Within HSE06, Zn₄Y₆CdMg [No. 123] is found to have a cell volume V of 293.1 Å³ and a number of formula units Z of 1. Ti₁₀Ge₅Si [No. 97] was studied in r2SCAN, where its cell volume V equals 502.4 Å³ and its number of formula units Z equals 2. Within r2SCAN+rVV10, InMoNbB₂ [No. 63] is found to have a cell volume V (Z = 12) of 826.8 Å³. CuAgBr₆ [No. 148] was studied in vdW-DF3-opt2, where its cell volume V (hexagonal axes, Z = 3) equals 618.1 Å³. Within PBEsol, CoMn [No. 187] is found to have a cell volume V (Z = 1) of 20.01 Å³. Within r2SCAN+rVV10, CuLaCa₂Se₄ [No. 63] is found to have a cell volume V of 785.0 Å³ and a number of formula units Z of 4. Within PBEsol, Sn₂SeTe [No. 166] is found to have a cell volume V (hexagonal axes) of 686.4 Å³, a number of formula units Z of 6 and a volume per atom of 28.60 Å³. Within PBEsol, ZnSnMg₄O₆ [No. 164] is found to have a cell volume V (Z = 1) of 124.4 Å³. Within r2SCAN, InCdRh₂ [No. 225] is found to have a cell volume V (Z = 4) of 260.5 Å³ and a volume per atom of 16.28 Å³. Within r2SCAN, Ca₂Si₅N₈ [No. 9] is found to have a cell volume V of 720.6 Å³ and a number of atoms in the cell of 60. NiCoGe₂ [No. 26] was studied in CHGNet 0.3.0 (machine-learned potential), where its cell volume V (Z = 2) equals 107.6 Å³. Within r2SCAN+D3(BJ), BeSe [P-3m1] is found to have a cell volume V (Z = 2) of 73.06 Å³.